First-principles data

HSEsol gives orthorhombic NaGaSiS4 [#23] a cell volume of 317.4 Å³ and a number of atoms in the cell of 14.
WC gives Sc2WMo [P4mm] a cell volume of 76.35 Å³ and a number of formula units Z of 1.
r²SCAN predicts that rhombohedral MoCo [#166] has a cell volume (hexagonal axes, Z = 39) of 1013 Å³ and a volume per atom of 12.99 Å³.
r2SCAN+rVV10 gives triclinic C20H30N10P2PtS2 [#2] a cell volume (65 atoms) of 596.0 Å³.
r2SCAN+rVV10 predicts that monoclinic Na2SrPuSe4 [#10] has a cell volume (Z = 1) of 215.7 Å³ and a volume per atom of 26.96 Å³.
HSE predicts that monoclinic WMoTeSe3 [#6] has a cell volume of 579.1 Å³, a number of formula units Z of 4 and a volume per atom of 24.13 Å³.
r2SCAN+D4 predicts that monoclinic ZnN2H4Te [#4] has a cell volume of 206.2 Å³ and a number of atoms in the cell of 16.
PET-OMAD-S (machine-learned potential) predicts that hexagonal ZrTaNb2N4 [#187] has a cell volume (8 atoms) of 85.89 Å³.